crystal & space group & case & method & remark & result \\
\hline
copper(I) chromite & Cmcm & uniaxial [100] strain of -1.5% & DFT (PBEsol) & - & d_max from Cu to its first coordination shell 1.837 Å; average lateral strain 0.316 % \\
L10 AuCu & - & -2.4% axial strain along [001] at fixed cross-section & r2SCAN meta-GGA & doubtful: the k-mesh, or the interpolation on it, may be too coarse & d_max from Cu to its first coordination shell 2.808 Å \\